DFT results

[the study of a defect in HSE06 (with r²SCAN's lattice and size correction)] Bi2TiTeO8 [P-1], interstitial H: depth of the hydrogen interstitial donor level below the conduction band edge, from HSE06 = 0.39 eV, HSE06 defect acceptor level above the VBM = 3.03 eV, min(E_T − E_V, E_C − E_T) for the deepest defect level in HSE06 = 0.39 eV, E_f(H_i⁺, E_F = E_VBM) from HSE06 referenced to H₂(g) = -2.28 eV